Computed values

* NaH2Cl3 (P21/m): r2SCAN + spin-orbit coupling VB spin splitting 0.00 meV, spin-splitting parameter α of the valence band 0.00 eV Å, conduction band spin-splitting energy 0.00 meV, spin-splitting strength α in the conduction band 0.00 eV Å
* RbLiPbF6 (P-31c, no. 163): r2SCAN + spin-orbit coupling VB spin splitting 0.00 meV, spin-splitting parameter α of the valence band 0.00 eV Å, conduction band spin-splitting energy 0.00 meV, spin-splitting strength α in the conduction band 0.00 eV Å
* monoclinic Sr2ScSbO6: r2SCAN + spin-orbit coupling VB spin splitting 0.00 meV, spin-splitting parameter α of the valence band 0.00 eV Å, conduction band spin-splitting energy 0.00 meV, spin-splitting strength α in the conduction band 0.00 eV Å
* MgBr2 (magnesium dibromide) (P-3m1, no. 164): r2SCAN + spin-orbit coupling VB spin splitting 0.00 meV, spin-splitting parameter α of the valence band 0.00 eV Å, conduction band spin-splitting energy 0.00 meV, spin-splitting strength α in the conduction band 0.00 eV Å
* RaSn3S4 (Pm, no. 6): r2SCAN + spin-orbit coupling VB spin splitting 7 meV, conduction band spin-splitting energy 56 meV
* BaSb2S4 (P21/c, no. 14): r2SCAN + spin-orbit coupling VB spin splitting 0.00 meV, spin-splitting parameter α of the valence band 0.00 eV Å, conduction band spin-splitting energy 0.00 meV, spin-splitting strength α in the conduction band 0.00 eV Å
* Na3Ba3SbAs2 (P-62m, no. 189): r2SCAN + spin-orbit coupling VB spin splitting 0.00 meV, conduction band spin-splitting energy 0.00 meV
* SrInAs (P3m1, no. 156): r2SCAN + spin-orbit coupling VB spin splitting 42 meV, conduction band spin-splitting energy 27 meV
* K4Au2SbP (Amm2, no. 38): r2SCAN + spin-orbit coupling VB spin splitting 0.00 meV, conduction band spin-splitting energy 7 meV, spin-splitting strength α in the conduction band 0.35 eV Å
* TeS (P1): r2SCAN + spin-orbit coupling VB spin splitting 100 meV, conduction band spin-splitting energy 85 meV, spin-splitting strength α in the conduction band 0.77 eV Å
* HgSn2Br6 (C2/m, no. 12): r2SCAN + spin-orbit coupling VB spin splitting 0.00 meV, spin-splitting parameter α of the valence band 0.00 eV Å, conduction band spin-splitting energy 0.00 meV, spin-splitting strength α in the conduction band 0.00 eV Å
* BaPdWO6 (P312): r2SCAN + spin-orbit coupling VB spin splitting 130 meV, conduction band spin-splitting energy 11 meV
* BaTeO3 (barium tellurite) (P21/m, no. 11): r2SCAN + spin-orbit coupling VB spin splitting 0.00 meV, spin-splitting parameter α of the valence band 0.00 eV Å, conduction band spin-splitting energy 0.00 meV, spin-splitting strength α in the conduction band 0.00 eV Å
* C4H8F4O2Te (C2/c, no. 15): r2SCAN + spin-orbit coupling VB spin splitting 0.00 meV, spin-splitting parameter α of the valence band 0.00 eV Å, conduction band spin-splitting energy 0.00 meV, spin-splitting strength α in the conduction band 0.00 eV Å
* Ba3Ag2Te4 (C2/m, no. 12): r2SCAN + spin-orbit coupling VB spin splitting 0.00 meV, spin-splitting parameter α of the valence band 0.00 eV Å, conduction band spin-splitting energy 0.00 meV, spin-splitting strength α in the conduction band 0.00 eV Å
* YCuSnTe3 (P21/m): r2SCAN + spin-orbit coupling VB spin splitting 0.00 meV, spin-splitting parameter α of the valence band 0.00 eV Å, conduction band spin-splitting energy 0.00 meV, spin-splitting strength α in the conduction band 0.00 eV Å
* SOBr2 (Pca21, no. 29): r2SCAN + spin-orbit coupling VB spin splitting 0.00 meV, conduction band spin-splitting energy 2 meV
* monoclinic potassium hexachlorotellurate(IV): r2SCAN + spin-orbit coupling VB spin splitting 0.00 meV, spin-splitting parameter α of the valence band 0.00 eV Å, conduction band spin-splitting energy 0.00 meV, spin-splitting strength α in the conduction band 0.00 eV Å
* Ba3In2P4 (C2/c, no. 15): r2SCAN + spin-orbit coupling VB spin splitting 0.00 meV, spin-splitting parameter α of the valence band 0.00 eV Å, conduction band spin-splitting energy 0.00 meV, spin-splitting strength α in the conduction band 0.00 eV Å
* orthorhombic Li2NiO2: r2SCAN + spin-orbit coupling VB spin splitting 0.00 meV, spin-splitting parameter α of the valence band 0.00 eV Å, conduction band spin-splitting energy 0.00 meV, spin-splitting strength α in the conduction band 0.00 eV Å
* Ba5Si8O21 (C2/c): r2SCAN + spin-orbit coupling VB spin splitting 0.00 meV, spin-splitting parameter α of the valence band 0.00 eV Å, conduction band spin-splitting energy 0.00 meV, spin-splitting strength α in the conduction band 0.00 eV Å
* C7H13Cl3HgN2 (Cc): r2SCAN + spin-orbit coupling VB spin splitting 16 meV, spin-splitting parameter α of the valence band 0.06 eV Å, conduction band spin-splitting energy 0.00 meV
* KNaLaTaO5 (P4/nmm): r2SCAN + spin-orbit coupling VB spin splitting 0.00 meV, spin-splitting parameter α of the valence band 0.00 eV Å, conduction band spin-splitting energy 0.00 meV, spin-splitting strength α in the conduction band 0.00 eV Å
* Ba3B2N4 (barium nitridoborate) (Immm, no. 71): r2SCAN + spin-orbit coupling VB spin splitting 0.00 meV, spin-splitting parameter α of the valence band 0.00 eV Å, conduction band spin-splitting energy 0.00 meV, spin-splitting strength α in the conduction band 0.00 eV Å